{"compound": "monoclinic Mg₄Ce₂PtNi", "space_group": "Pm", "method": "PBEsol", "remark": "another spin order may be lower", "total spin moment [μB/formula unit]": 1.13}
{"compound": "rhombohedral chromium(III) chloride", "space_group": "R-3", "method": "TPSS", "magnetic moment [μB per formula unit]": 3.0}
{"compound": "rhombohedral NdMgPO", "space_group": "R-3m", "method": "HSE06", "remark": "another spin order may be lower", "magnetic moment [μB per formula unit]": 3.0}
{"compound": "TlTaF6", "space_group": "Ia-3", "method": "r2SCAN", "magnetic moment per formula unit [μB]": 0.00}
{"compound": "cubic perovskite cesium magnesium chloride", "method": "r2SCAN", "total magnetic moment [μB per formula unit]": 0.00}
{"compound": "orthorhombic LiMo₃Se₃ (lithium molybdenum selenide)", "space_group": "Pmna", "method": "r2SCAN", "total spin moment per formula unit [μB]": 0.00}
{"compound": "DyRu2B", "space_group": "Pnma", "method": "r2SCAN", "remark": "4f moments left out", "magnetic moment [μB/formula unit]": 0.00}
{"compound": "tetragonal KCaRu₄P₄", "space_group": "P4/mmm", "method": "r2SCAN", "total magnetic moment per formula unit [μB]": 0.00}
{"compound": "rhombohedral PdAl₄Si", "space_group": "R-3m", "method": "r2SCAN", "magnetic moment [μB per formula unit]": 0.00}
{"compound": "CaBe2Ge2-type ThCo₂P₂", "method": "PBEsol", "remark": "other calculations of this phase find no net moment", "net magnetic moment [μB/formula unit]": 0.57}
{"compound": "tetragonal VMoO₅ (vanadyl molybdate)", "space_group": "P4/n", "method": "r2SCAN+rVV10", "remark": "other calculations of this phase find no net moment", "net moment per formula unit [μB]": 1.00}
{"compound": "tetragonal Fe₃PdNi₁₂", "space_group": "P4/mmm", "method": "r2SCAN", "total magnetic moment per formula unit [μB]": 17.52}
{"compound": "Au2(O2)F6", "space_group": "P21", "method": "r2SCAN+rVV10", "remark": "the magnetic order is undecided", "magnetic moment per formula unit [μB]": 0.33}
{"compound": "monoclinic Cr₂S₃O₁₀", "space_group": "P2₁/m", "method": "r2SCAN", "total spin moment per formula unit [μB]": 0.00}
{"compound": "trigonal Ta₂Ti₂CN₃", "space_group": "P3m1", "method": "HSE06", "remark": "another spin order may be lower", "total spin moment [μB/formula unit]": 1.31}
{"compound": "triclinic Li₄Ge(C₆H₄O₂N)(C₆H₄O₃N)₃·4H₂O", "space_group": "P1", "method": "r2SCAN+D4", "remark": "the magnetic order is undecided", "magnetic moment [μB/formula unit]": 2.00}
{"compound": "Heusler Ru₂FeSn", "method": "PBE", "magnetic moment [μB per formula unit]": 4.13}
{"compound": "Ca2Cu3Mn3Ti2Tc6O24", "space_group": "R-3", "method": "r2SCAN+U", "magnetic moment [μB per formula unit]": 12.0}
{"compound": "benitoite (BaTiSi₃O₉)", "method": "r2SCAN", "net magnetic moment [μB per formula unit]": 0.00}
{"compound": "orthorhombic Rb₂Li₃Mn₃O₈", "space_group": "P222", "method": "r2SCAN+U", "magnetic moment [μB/formula unit]": 0.00}
{"compound": "rhombohedral SrSb₂Te₄", "space_group": "R-3m", "method": "r2SCAN", "total magnetic moment [μB per formula unit]": 0.00}
{"compound": "MnFe6Co", "space_group": "P4/mmm", "method": "PBE", "remark": "other calculations of this phase find no net moment", "magnetic moment per formula unit [μB]": 16.36}
{"compound": "vacancy-ordered double perovskite cesium hexachlorotitanate", "method": "r2SCAN+rVV10", "total magnetic moment [μB per formula unit]": 0.00}
{"compound": "beta-FeB", "space_group": "Pnma", "method": "BLYP", "total spin moment [μB per formula unit]": 1.12}
{"compound": "BaZnTe2O7", "space_group": "Ama2", "method": "r2SCAN", "net moment [μB/formula unit]": 0.00}
{"compound": "orthorhombic MnGe₂SeTe₂", "space_group": "Immm", "method": "r2SCAN", "remark": "not the ground state", "total magnetic moment [μB/formula unit]": 5.00}
{"compound": "orthorhombic Ba₂Sb₂S₅", "space_group": "Pca2₁", "method": "r2SCAN+rVV10", "magnetic moment per formula unit [μB]": 0.00}
{"compound": "trirutile nickel tantalate", "method": "HSE06+D3", "remark": "D3 may have made this false; in its own antiferromagnetic order", "total magnetic moment per formula unit [μB]": 0.00}
{"compound": "hexagonal MnRuAs", "space_group": "P-62m", "method": "LDA", "total magnetic moment per formula unit [μB]": 3.74}
{"compound": "Mn3Si", "space_group": "Pm-3m", "method": "PBEsol", "magnetic moment [μB/formula unit]": 4.80}
{"compound": "rhombohedral La₂AlRuO₆", "space_group": "R-3", "method": "PBEsol", "remark": "other calculations of this phase find no net moment", "magnetic moment per formula unit [μB]": 0.88}
{"compound": "monoclinic Mn₂Ti₃SnO₁₂", "space_group": "P2₁", "method": "r2SCAN+U", "remark": "the magnetic order is undecided", "total magnetic moment per formula unit [μB]": 6.00}